First-principles data

crystal	space group	case	method	result
Ca4P2Te	I-42d	at 600 K	r2SCAN+rVV10	single-grain lattice thermal conductivity κl (a axis, 100 nm grain) 0.91 W m⁻¹ K⁻¹; κL ∥ b (within one 100 nm grain) 0.91 W m⁻¹ K⁻¹; c-axis lattice thermal conductivity of a single 100 nm grain 1.2 W m⁻¹ K⁻¹
Sc4CAs	C2/c	-	DFT (r2SCAN)	mean atomic volume 19.3 A^3/atom
CeNiB4	I4/mmm	-	DFT (r2SCAN)	R(450 nm) 46 %; R(550 nm) 47 %; R(633 nm) 52 %; R(650 nm) 53 %
ordered Ba1.5Sr0.5ZnWO6	R3m	-	DFT (r2SCAN)	energy above hull (E_hull) 6 meV atom⁻¹; atomization energy per atom 5.74 eV per atom; density ρ 7.49 g/cm3; formation energy with SOC -2.694 eV per atom